Simulation summary

CNiRh2Zn (P4/mmm) was studied in r²SCAN, where its ε_2^inter(0.5 eV) equals 46, its ε_2^inter(0.75 eV) equals 48, its ε_2^inter(1 eV) equals 43, its ε_2^inter(1.25 eV) equals 46, its ε_2^inter(1.5 eV) equals 30 and its ε_2^inter(2 eV) equals 24.
Within r²SCAN, La8PtZn2 (C2/m) is found to have an ε_2^inter(3 eV) of 8.4 and an ε_2^inter(5 eV) of 5.7.